| formula | space group | theory | remark | result |
|---|---|---|---|---|
| TmRu2Si2 | I4/mmm | r2SCAN | - | cell volume 162.1 Å³; number of atoms in the cell 10; volume per atom 16.21 Å³ |
| adamite (Zn2(AsO4)(OH)) | - | r2SCAN+rVV10 | - | unit cell volume 422.3 Å³; number of formula units Z 4; volume per atom 11.73 Å³ |
| Rb2LiVS4 | Fddd | r2SCAN+rVV10 | - | cell volume V 1736 Å³; number of formula units Z 8 |
| Ga36AsN35 | P3m1 | r2SCANh | - | volume of the unit cell (Z = 1) 830.2 Å³; volume per atom 11.53 Å³ |
| Rb3AuC4N4 | R3c | r2SCAN0 | - | unit cell volume (hexagonal axes) 1601 Å³; number of atoms in the cell 72 |
| Sr2NiPdTe4 | C2/m | PBEsol | - | unit-cell volume (Z = 2) 467.9 Å³; volume per atom 29.24 Å³ |
| Sr2TiRuO6 | P4/mcc | PBE | - | volume of the conventional unit cell (20 atoms) 245.0 Å³ |
| SrCuMnAsO6 | C2 | r2SCAN | - | cell volume (20 atoms) 259.6 Å³ |
| Ac5Te7 | C2/m | r2SCAN+rVV10 | - | cell volume V 961.9 Å³; number of formula units Z 2 |
| Al2PuBr8 | C2/c | r2SCAN+rVV10 | - | volume of the conventional unit cell (44 atoms) 1468 Å³ |
| BaCaPt | P4/nmm | PET-MAD-S 1.6 (machine-learned potential) | - | volume of the unit cell (Z = 2) 185.8 Å³ |
| Pt9AgSn2 | P4/mmm | r2SCAN | - | conventional cell volume (12 atoms) 193.0 Å³; volume per atom 16.08 Å³ |
| InGaPAs | Pmm2 | r2SCAN | - | unit cell volume 96.53 Å³; number of formula units Z 1; volume per atom 24.13 Å³ |
| InGa2P2As | Imm2 | PBEsol | - | cell volume (Z = 2) 271.4 Å³ |
| Ag2CuAl4 | Imm2 | r2SCAN+D3(BJ) | - | unit cell volume (Z = 2) 212.5 Å³; volume per atom 15.18 Å³ |
| TaRuIrCo | Pmmm | PBEsol | - | unit cell volume 54.42 Å³; number of formula units Z 1 |
| scandium oxysulphide | P63/mmc | r2SCAN+D4 | - | volume of the conventional unit cell 134.0 Å³; number of atoms in the cell 10; volume per atom 13.40 Å³ |
| zinc tin diphosphide | Pmc21 | r2SCAN | - | cell volume (Z = 2) 180.6 Å³ |
| AuZnIn | F-43m | SCAN | - | conventional cell volume (12 atoms) 243.3 Å³; volume per atom 20.28 Å³ |
| MnCuSe2 | P-4m2 | SCAN+rVV10 | - | unit cell volume (4 atoms) 84.08 Å³ |
| ErPt5 | Cmmm | SevenNet-l3i5 (machine-learned potential) | - | conventional cell volume (Z = 2) 221.0 Å³; volume per atom 18.41 Å³ |
| Nd2Mn3Sn2Ge3 | Ibam | PBE | - | cell volume 803.2 Å³; number of atoms in the cell 40 |
| Ti2Rh2AsP | P-4m2 | SevenNet-0 (machine-learned potential) | - | unit-cell volume 99.37 Å³; number of atoms in the cell 6; volume per atom 16.56 Å³ |
| Al6P4SbAs | Cm | PBEsol | - | unit cell volume (Z = 2) 530.3 Å³ |
| Mg2Zn3CdO6 | Cm | LDA | - | unit cell volume 290.4 Å³; number of atoms in the cell 24 |
| In2GaAs3 | I-4m2 | PBE+D3(BJ) | - | unit cell volume 319.1 Å³; number of formula units Z 2 |
| Y3FeZn2 | P4/mmm | PET-OMat-S (machine-learned potential) | - | cell volume V (Z = 1) 130.2 Å³ |
| C6H11NO5 | P1 | r2SCAN+D3(BJ) | - | volume of the unit cell 182.1 Å³; number of atoms in the cell 23 |
| AgMnO2 | C2/m | HSE06 | not the ground state | volume of the conventional unit cell 101.7 Å³; number of formula units Z 2 |
| LiLa2AgO2Se2 | P-4m2 | r2SCAN | - | unit cell volume (8 atoms) 156.7 Å³ |
| HfV3O8 | Immm | PBE | - | volume of the conventional unit cell (Z = 2) 255.6 Å³ |
| WNbAlC | P-6m2 | PBE | - | cell volume V (8 atoms) 111.5 Å³; volume per atom 13.94 Å³ |